{"formula": "InSbTe3", "sg": "R3m", "xc": "r2SCAN + spin-orbit coupling", "remark": "The undoped crystal's own electrons and holes change the coefficient by 10 μV/K or more up to 10¹⁹ per cm³ at 300 K, up to 10²⁰ at 600 K and up to 10²⁰ at 900 K, and the second set's often at heavier doping and lower temperature too. Those values, of which some even have their sign reversed, hang on the overlap, and on giving electrons and holes the same relaxation time. r2SCAN can close a real gap. HSE06 gives these bands a gap of 0.12 eV", "thermoelectric power of the undoped crystal at 300 K with density-of-states scattering [μV/K]": 34, "thermoelectric power of the undoped crystal at 600 K with density-of-states scattering [μV/K]": 27, "thermoelectric power of the undoped crystal at 900 K with density-of-states scattering [μV/K]": 11}
{"formula": "BaLaCuSe3", "sg": "Cmcm", "xc": "r2SCAN + spin-orbit coupling", "thermoelectric power of the undoped crystal at 900 K with density-of-states scattering [μV/K]": -750}
{"formula": "SrGa2As2", "sg": "P2/m", "xc": "r2SCAN + spin-orbit coupling", "remark": "The undoped crystal's own electrons and holes change the coefficient by 10 μV/K or more up to 10¹⁹ per cm³ at 900 K, and the second set's often at heavier doping and lower temperature too. Those values hang on the gap, and on giving electrons and holes the same relaxation time. r2SCAN usually makes a gap too narrow. HSE06 gives these bands a gap of 0.83 eV", "thermoelectric power of the undoped crystal at 300 K with density-of-states scattering [μV/K]": -891, "thermoelectric power of the undoped crystal at 600 K with density-of-states scattering [μV/K]": -451, "thermoelectric power of the undoped crystal at 900 K with density-of-states scattering [μV/K]": -264}
{"formula": "Ag3PSe4", "sg": "I-42m", "xc": "r2SCAN + spin-orbit coupling", "remark": "The undoped crystal's own electrons and holes change the coefficient by 10 μV/K or more up to 10¹⁸ per cm³ at 600 K and up to 10¹⁹ at 900 K, and the second set's often at heavier doping and lower temperature too. Those values, of which some even have their sign reversed, hang on the gap, and on giving electrons and holes the same relaxation time. r2SCAN usually makes a gap too narrow. HSE06 gives these bands a gap of 1.29 eV", "thermoelectric power of the undoped crystal at 600 K with density-of-states scattering [μV/K]": -475, "thermoelectric power of the undoped crystal at 900 K with density-of-states scattering [μV/K]": -291}
{"formula": "rhombohedral Bi2Te3", "sg": "R-3m", "xc": "HSE06 + spin-orbit coupling", "thermoelectric power of the undoped crystal at 300 K with density-of-states scattering [μV/K]": -73, "thermoelectric power of the undoped crystal at 600 K with density-of-states scattering [μV/K]": -103, "thermoelectric power of the undoped crystal at 900 K with density-of-states scattering [μV/K]": -102}
{"formula": "RuAl2", "sg": "I4/mmm", "xc": "HSE06 + spin-orbit coupling", "thermoelectric power of the undoped crystal at 300 K with density-of-states scattering [μV/K]": 772, "thermoelectric power of the undoped crystal at 600 K with density-of-states scattering [μV/K]": 415, "thermoelectric power of the undoped crystal at 900 K with density-of-states scattering [μV/K]": 286}
{"formula": "CuGaTeS", "sg": "Cc", "xc": "r2SCAN + spin-orbit coupling", "remark": "The undoped crystal's own electrons and holes change the coefficient by 10 μV/K or more up to 10¹⁸ per cm³ at 900 K, and the second set's often at heavier doping and lower temperature too. Those values hang on the gap, and on giving electrons and holes the same relaxation time. r2SCAN usually makes a gap too narrow. HSE06 gives these bands a gap of 1.55 eV", "thermoelectric power of the undoped crystal at 600 K with density-of-states scattering [μV/K]": -745, "thermoelectric power of the undoped crystal at 900 K with density-of-states scattering [μV/K]": -494}
{"formula": "ScRh3C", "sg": "Pm-3m", "xc": "HSE06 + spin-orbit coupling", "thermoelectric power of the undoped crystal at 300 K with density-of-states scattering [μV/K]": 90, "thermoelectric power of the undoped crystal at 600 K with density-of-states scattering [μV/K]": 53, "thermoelectric power of the undoped crystal at 900 K with density-of-states scattering [μV/K]": 35}